First-principles data

K2Nd2OTe2 (I4/mmm); r2SCAN meta-GGA; conventional cell volume: 434.4 Å³; number of formula units Z: 2
tetragonal barium calcium manganese oxide (BaCaMn2O6) (P4/mmm, no. 123); CHGNet 0.3.0 (machine-learned potential) (remark: not the ground state); conventional cell volume: 120.1 Å³; number of formula units Z: 1; volume per atom: 12.01 Å³
hexagonal CsCaAt3 (P6_3/mmc, no. 194); r2SCAN meta-GGA; conventional cell volume (10 atoms): 506.9 Å³; volume per atom: 50.69 Å³
half-Heusler NbRhSn; DFT (PBEsol); conventional cell volume: 230.0 Å³; number of atoms in the cell: 12
cubic SrPb3Bi4 intermetallic (Pm-3m, no. 221); r2SCAN meta-GGA; conventional cell volume: 284.2 Å³; number of atoms in the cell: 8; volume per atom: 35.53 Å³
rhombohedral Pb7S6Te (R-3m, no. 166); DFT (PBEsol); conventional cell volume (hexagonal axes): 1118 Å³; number of formula units Z: 3
trigonal GePbCSn (P3m1, no. 156); DFT (PBEsol); conventional cell volume: 87.91 Å³; number of atoms in the cell: 4
tetragonal LuPd2Au intermetallic (I4/mmm, no. 139); r2SCAN meta-GGA; conventional cell volume (8 atoms): 139.4 Å³
cubic lanthanum fluoride (LaF3) (Pm-3m, no. 221); PET-OMat-S (machine-learned potential); conventional cell volume: 102.8 Å³; number of formula units Z: 1
ThTaN3 (Pm-3m); HSE06 hybrid DFT; conventional cell volume (Z = 1): 65.55 Å³
tetragonal Sr2LaNi intermetallic (P4mm, no. 99); vdW-DF-cx; conventional cell volume (4 atoms): 129.3 Å³
cubic chromium osmium nitride (Cr2OsN4) (Fd-3m, no. 227); r2SCAN meta-GGA; conventional cell volume (56 atoms): 575.7 Å³; volume per atom: 10.28 Å³
rhombohedral calcium zirconium oxide (CaZrO3) (R-3, no. 148); r2SCAN+rVV10; conventional cell volume (hexagonal axes, 30 atoms): 406.1 Å³
orthorhombic Ba5Zn4Cd2 intermetallic (Amm2, no. 38); PET-OMat-S (machine-learned potential); conventional cell volume (Z = 2): 745.4 Å³
tetragonal Sr5In3 intermetallic (I4/mcm, no. 140); r2SCAN meta-GGA; conventional cell volume: 1271 Å³; number of formula units Z: 4
monoclinic Ag5Cu3 intermetallic (P2/m, no. 10); EAM (force field); conventional cell volume (Z = 1): 121.3 Å³
cubic NaCu2 intermetallic (Fd-3m, no. 227); HISS; conventional cell volume: 388.5 Å³; number of atoms in the cell: 24; volume per atom: 16.19 Å³
CdGaSbS (R3m); PET-OMAD-S (machine-learned potential); conventional cell volume (hexagonal axes): 319.0 Å³; number of formula units Z: 3; volume per atom: 26.58 Å³
trigonal SrGeSeO6 (P312, no. 149); r2SCAN+D3(BJ)-ATM; conventional cell volume (Z = 1): 112.5 Å³; volume per atom: 12.50 Å³
tetragonal yttrium hafnium arsenide (YHfAs) (P4/nmm, no. 129); optB86b-vdW; conventional cell volume: 130.3 Å³; number of atoms in the cell: 6
monoclinic barium copper zinc fluoride (Ba2Cu3ZnF14) (C2/c, no. 15); r2SCAN meta-GGA; conventional cell volume: 1012 Å³; number of formula units Z: 4
tetragonal TaRh intermetallic (P4/mmm, no. 123); r2SCAN meta-GGA; conventional cell volume (2 atoms): 31.21 Å³; volume per atom: 15.61 Å³
monoclinic Y2IrCu intermetallic (P2_1/m, no. 11); r2SCAN meta-GGA; conventional cell volume (8 atoms): 171.8 Å³
monoclinic iron zinc oxide (FeZn5O6) (Cm, no. 8); DFT (PBE); conventional cell volume (Z = 2): 297.9 Å³